With r2SCAN, we obtain for Ce$_{2}$UO$_{6}$ (space group P$\bar{3}$m1, No. 164) a volume of the conventional unit cell (9 atoms) of 122.2 Å³.